DFT results

With DFT-r2SCAN, we obtain for Fe$_{3}$Pd intermetallic in Pm$\bar{3}$n, cubic a unit cell volume of 104.5 Å³ and a number of formula units Z of 2.

Calculations on PbSiCSn in Pmm2, orthorhombic with DFT-PBEsol yield a unit cell volume (8 atoms) of 169.0 Å³.

Calculations on beta-barium orthotitanate with DFT-r2SCAN yield a unit cell volume of 497.6 Å³, a number of atoms in the cell of 28 and a volume per atom of 17.77 Å³.

With MACE-MPA-0 (machine-learned potential), we obtain for CrFeIr2 in Pmm2 a unit cell volume of 52.35 Å³, a number of atoms in the cell of 4 and a volume per atom of 13.09 Å³.